K1 Se4 Sn1 Y1 (P2₁, no. 4) by r²SCAN+rVV10 → mean Bader atomic volume of potassium 22.4 Å^3, mean Bader atomic volume of yttrium 15.8 Å^3, mean Bader atomic volume of tin 19.4 Å^3, mean Bader atomic volume of selenium 37.5 Å^3
Al1 Cu1 La2 (Imm2, no. 44) by r²SCAN → mean Bader atomic volume of lanthanum 25.6 Å^3, mean Bader atomic volume of copper 24.7 Å^3, mean Bader atomic volume of aluminum 22.9 Å^3
Cu2 Ge1 Pd8 (C2/m, no. 12) by r²SCAN → mean Bader atomic volume of palladium 15.3 Å^3, mean Bader atomic volume of copper 11.3 Å^3, mean Bader atomic volume of germanium 12.8 Å^3
Rb2LiYSb2 (Ibam) by r²SCAN+rVV10 → mean Bader atomic volume of rubidium 33.0 Å^3, mean Bader atomic volume of lithium 4.5 Å^3, mean Bader atomic volume of yttrium 19.2 Å^3, mean Bader atomic volume of antimony 64.6 Å^3